DFT results

* vanadium disulfide (VS2) in R3m: r2SCAN+rVV10 max. atomic-sphere spin moment ms 0.92 μB
* C15H14BrCuN3O2 in P-1: r2SCAN+rVV10 mean atomic volume 10.5 Å³ per atom
* CuPt5 in P4/mmm: PBEsol mean atomic volume 14.4 Å³ per atom
* Ga6NiMgCa2 in P-3m1: r2SCAN CIELAB lightness L* 77, CIELAB a* 1, colour coordinate b* -3, chroma in the CIE L*a*b* colour space 3
* AlPtSc in Pnma: r2SCAN wavenumber shift per unit pressure of the highest-lying mode 4.5 cm-1/GPa, mode Grüneisen parameter of the highest-frequency phonon 1.74, min. Grüneisen γ (modes ≥ 50 cm-1) 0.0, bulk modulus (K) 133 GPa
* (NO2)BF4 in P21/c: r2SCAN+rVV10 shifted to the HSE06 gap index of refraction at 589 nm along a principal axis tilted 50° from a 1.35, real part of the refractive index for E ∥ b at 589 nm 1.40, n at 589 nm along the indicatrix axis 37° from the crystallographic c axis 1.65
* Sr3Zn4Ge2 in C2/m: r2SCAN heat of formation -0.48 eV per atom
* CrK2P2S7 in C2/m: r2SCAN+rVV10 theoretical lowest direct bandgap 1.70 eV
* Cu6La2Ba4O13 in Fmmm: r2SCAN heat of formation -2.06 eV per atom
* CdRbAs in P63/mmc: r2SCAN r2SCAN band gap without spin-orbit coupling 0.21 eV
* Pb2Cd3Se4O12I2 in P2/c: r2SCAN second-order elastic constant C44 17.2 GPa, second-order elastic constant C55 11.4 GPa, second-order elastic constant C66 18.0 GPa, second-order elastic constant C15 -5.5 GPa, second-order elastic constant C25 -2.3 GPa, second-order elastic constant C35 -8.7 GPa
* interface between Nd0.6B0.4O1.09N0.27 and GaN: r2SCAN with hybrid band edges (remark: a learned potential made the glass; this method failed a lab check: barrier for electrons; 4f levels left out) conduction band discontinuity (Nd0.6B0.4O1.09N0.27 minus GaN) 1.851 eV